Calculated properties

Compound  Symmetry  System  Method  Remark  Result
Ga₄LaNaS₈  Fddd, no. 70  Zr dopant on a La site (ZrLa), 8a site at (0.12, 0.12, 0.12)  r2SCAN with HSE06 band edges  -  zero phonon line (hole capture at charge 0) 2.02 eV; relaxation energy (hole capture at charge 0) 0.31 eV; mean phonon energy (hole capture at charge 0) 32 meV; lower bound on the Huang Rhys factor (hole capture at charge 0) 9.8; classical barrier to nonradiative capture (hole capture at charge 0) 2.33 eV; emission peak if radiative (hole capture at charge 0) 1.71 eV
Cd₂GeSiP₄  I4̄, no. 82  Ge vacancy (VGe)  r2SCAN with HSE06 band edges  -  zero phonon line (electron capture at charge +1) 1.45 eV; relaxation energy (electron capture at charge +1) 0.57 eV; mean phonon energy (electron capture at charge +1) 22 meV; classical barrier to nonradiative capture (electron capture at charge +1) 0.34 eV; emission peak if radiative (electron capture at charge +1) 0.88 eV; emission width at 300 K (electron capture at charge +1) 0.42 eV
zinc-blende ZnS  -  Sb dopant on a S site (SbS)  HSE06  -  zero phonon line (electron capture at charge 0) 1.86 eV; relaxation energy (electron capture at charge 0) 0.48 eV; mean phonon energy (electron capture at charge 0) 29 meV; lower bound on the Huang Rhys factor (electron capture at charge 0) 16.5; classical barrier to nonradiative capture (electron capture at charge 0) 0.99 eV; emission peak if radiative (electron capture at charge 0) 1.38 eV
o'-P2O5  Pnma  interstitial O  r2SCAN+rVV10 with HSE06 band edges  -  zero phonon line (electron capture at charge -1) 4.00 eV; relaxation energy (electron capture at charge -1) 3.29 eV
h-BN  -  K dopant on a B site (KB)  r2SCAN+rVV10 with HSE06 band edges  -  zero phonon line (electron capture at charge 0) 3.14 eV; relaxation energy (electron capture at charge 0) 0.89 eV; mean phonon energy (electron capture at charge 0) 78 meV; classical barrier to nonradiative capture (electron capture at charge 0) 1.43 eV; emission peak if radiative (electron capture at charge 0) 2.25 eV; emission width at 300 K (electron capture at charge 0) 0.65 eV
luzonite-type In₀.₇₅Ga₀.₂₅As  P4̄3m, no. 215  As-on-Ga antisite defect (AsGa)  r2SCAN+rVV10 with HSE06 band edges  -  zero phonon line (electron capture at charge +2) 0.37 eV; relaxation energy (electron capture at charge +2) 0.17 eV; mean phonon energy (electron capture at charge +2) 22 meV; lower bound on the Huang Rhys factor (electron capture at charge +2) 7.7; classical barrier to nonradiative capture (electron capture at charge +2) 0.06 eV
rutile GeO₂  P4₂/mnm, no. 136  Mn dopant on a Ge site (MnGe)  HSE06  -  zero phonon line (hole capture at charge -1) 2.53 eV; relaxation energy (hole capture at charge -1) 1.02 eV; mean phonon energy (hole capture at charge -1) 87 meV; lower bound on the Huang Rhys factor (hole capture at charge -1) 11.8; classical barrier to nonradiative capture (hole capture at charge -1) 0.56 eV; emission peak if radiative (hole capture at charge -1) 1.51 eV
BaSi2O5  C2/c  Ba vacancy, site 8f at 0.16 0.45 0.44  r2SCAN with HSE06 band edges  further charges may be stable  zero phonon line (electron capture at charge -1) 4.08 eV; relaxation energy (electron capture at charge -1) 1.47 eV; mean phonon energy (electron capture at charge -1) 83 meV; classical barrier to nonradiative capture (electron capture at charge -1) 1.16 eV; emission peak if radiative (electron capture at charge -1) 2.61 eV; emission width at 300 K (electron capture at charge -1) 0.86 eV